## Na₂C₆O₄Br₂·4H₂O [P1̄]
r2SCAN+rVV10 results
in-plane electron mass: 14 m0
n-type DOS effective mass: 9.7 m0
effective density of states at the conduction band edge at 300 K: 7.6e+20 per cm³
energy distance from the lowest conduction band to the next: 0.01 eV
hole effective mass m_p*: 2.4 m0
effective mass of holes within the layers: 2.0 m0

## LiClF [P-1]
r2SCAN+rVV10 results
in-plane electron mass: 14 m0
n-type DOS effective mass: 10 m0
effective density of states at the conduction band edge at 300 K: 8.2e+20 per cm³
energy distance from the lowest conduction band to the next: 3.50 eV
hole effective mass m_p*: 11 m0
effective mass of holes within the layers: 7.9 m0